SiC (space group P3m1), at 5 GPa; mBJ; hole mass (harmonic mean over directions) 0.581 m_e; vs observed: SiC (phase not stated) at ambient pressure: hole mass = 1 m_e (mean value)
SnSSe (space group Cm), -2% biaxial strain in the (001) plane; PBE+D3(BJ); hole mass (harmonic mean over directions) 0.411 m_e; energy relative to the unstrained cell 4.893 meV/atom; mean in-plane stress, positive in tension -1.664 GPa
T2-Al₂MgC₂, biaxial ε∥ = +0.8%, (112̄0) plane; GGA-PBEsol (remark: doubtful); hole mass (harmonic mean over directions) 0.623 m_e
Al₂InP₂As (space group I4̄m2); mBJ; hole mass (harmonic mean over directions) 0.344 m_e
GaYN₂ (space group P3m1), biaxial ε∥ = -2.25%, (112̄0) plane; LDA (remark: doubtful); hole mass (harmonic mean over directions) 2.231 m_e
B1 strontium monotelluride; GGA-PBEsol; hole mass (harmonic mean over directions) 0.330 m_e; shear modulus (Hill average) 22.04 GPa; Young's modulus (Hill average) 54.94 GPa; elastic constant C11 87.52 GPa; elastic constant C12 10.40 GPa
AlInCd₃O₆ (space group R3m), in the Zn₃InAlO₆ lattice; r²SCAN; hole mass (harmonic mean over directions) 1.342 m_e
Li8Se3O (space group Pm-3m); PBE+D3(BJ); hole mass (harmonic mean over directions) 0.848 m_e
hexagonal lanthanum sesquioxide, under uniaxial strain of -2% in the [11̄00] direction; GGA-PBE (remark: doubtful); hole mass (harmonic mean over directions) 1.636 m_e
InBN₂ (space group P3m1); PW91; hole mass (harmonic mean over directions) 0.345 m_e
AlInP₂ (space group P4̄m2), biaxial ε∥ = +2.4%, (100) plane; GLLB-SC; hole mass (harmonic mean over directions) 0.297 m_e
CsRbPtCl3Br3 (space group R3m); r2SCAN+D3(BJ) (remark: doubtful); hole mass (harmonic mean over directions) 1.706 m_e
AlGa₃P₄ (space group P4̄3m), in the Ga₃AlAs₄ lattice; LDA; hole mass (harmonic mean over directions) 0.186 m_e
Zn₂CaP₂ (space group P3̄m1), under uniaxial strain of -1% in the [0001] direction; GGA-PBEsol; hole mass (harmonic mean over directions) 0.221 m_e; energy relative to the unstrained cell 0.724 meV/atom; uniaxial stress, positive in tension -1.163 GPa
B₂AsSb (space group R3m), under uniaxial strain of +3% in the [0001] direction; LDA; hole mass (harmonic mean over directions) 0.242 m_e; energy relative to the unstrained cell 11.95 meV/atom; uniaxial stress, positive in tension 8.144 GPa
antifluorite Na2Se (space group Fm-3m); LDA; hole mass (harmonic mean over directions) 0.692 m_e; shear modulus (Hill average) 16.60 GPa; Young's modulus (Hill average) 41.78 GPa; elastic constant C11 50.56 GPa; elastic constant C12 17.93 GPa